We ran r²SCAN on Sc3HfZn8 (space group P3m1) and found that its unit cell volume is 197.0 Å³ and its number of atoms in the cell is 12.
When TaNbV2Al2 (space group Imm2) is calculated with HSE06, the unit cell volume (12 atoms) is 184.2 Å³.
When CsScMn$_2$F$_{10}$ (space group Pmma, no. 51) is calculated with PBE+U, the unit cell volume (Z = 2) is 406.3 Å³.
We ran PBEsol on ordered Ba$_{0.5}$Ca$_{0.5}$Mg$_2$Bi$_2$ (space group Cmmm, no. 65) and found that its unit cell volume (20 atoms) is 605.1 Å³.
We ran MACE-MPA-0 (machine-learned potential) on ScNiCr$_2$O$_6$ (space group R3, no. 146) and found that its unit cell volume (hexagonal axes) is 313.0 Å³ and its number of formula units Z is 3.
We ran r2SCAN+rVV10 on TlBiO$_2$ (space group P2$_1$/m, no. 11) and found that its unit cell volume is 164.9 Å³, its number of atoms in the cell is 8 and its volume per atom is 20.61 Å³.
When TiAsSe (space group C2/m, no. 12) is calculated with LDA, the unit cell volume is 204.6 Å³ and the number of formula units Z is 4.
We ran r²SCAN on Mg$_2$Al$_2$O$_5$ (space group P$\bar{1}$, no. 2) and found that its unit cell volume is 333.4 Å³, its number of atoms in the cell is 36 and its volume per atom is 9.260 Å³.
When NaGaTe2 (space group I-42d) is calculated with r²SCAN, the unit cell volume is 541.6 Å³ and the number of atoms in the cell is 16.
When Mg3Zn2In (space group P4/mmm) is calculated with OFR2, the unit cell volume (6 atoms) is 112.2 Å³.
We ran PBEsol on Li2TiSiO5 (space group P4/nmm) and found that its unit cell volume (18 atoms) is 181.7 Å³.
We ran r²SCAN on Sr$_3$Pd$_4$H$_{12}$ (space group P$\bar{6}$m2, no. 187) and found that its unit cell volume is 226.3 Å³ and its number of atoms in the cell is 19.
When Sc$_4$AsP$_2$S (space group Cmmm, no. 65) is calculated with PET-OMAD-S (machine-learned potential), the unit cell volume (16 atoms) is 291.9 Å³.
When YAl8 (space group I4/mmm) is calculated with r²SCAN, the unit cell volume is 319.5 Å³, the number of atoms in the cell is 18 and the volume per atom is 17.75 Å³.
When Ba$_2$PaMoO$_6$ (space group Fm$\bar{3}$m, no. 225) is calculated with r2SCAN+U, the unit cell volume is 628.4 Å³, the number of formula units Z is 4 and the volume per atom is 15.71 Å³.
When gadolinium zirconate pyrochlore is calculated with r²SCAN, the unit cell volume (Z = 8) is 1182 Å³.